First-principles data

PBEsol+DMFT at 600 K with a fixed double counting predicts that cubic Ti3VN4 (space group Pm-3m) (double counting: fixed, bands: pbesol, kelvin: 600) has a magnetic-ion share of the DMFT DOS at the gap edge where that share is smaller (0 if gapless or if a wide band sets the gap) of 0.00 %.

PBEsol+DMFT at 600 K with a fixed double counting gives tetragonal Co4Ni (space group I4/m) (double counting: fixed, bands: pbesol, kelvin: 600) a magnetic-ion share of the DMFT DOS at the gap edge where that share is smaller (0 if gapless or if a wide band sets the gap) of 0.00 %.

PBEsol+DMFT at 600 K with a fixed double counting predicts that orthorhombic Fe2CuGe2 (space group Pmma) has a magnetic-ion share of the DMFT DOS at the gap edge where that share is smaller (0 if gapless or if a wide band sets the gap) of 0.00 %.

PBEsol+DMFT at 600 K with a fixed double counting gives trigonal Nb8V3N12 (space group P-31m) (double counting: fixed, bands: pbesol, kelvin: 600) a magnetic-ion share of the DMFT DOS at the gap edge where that share is smaller (0 if gapless or if a wide band sets the gap) of 0.00 %.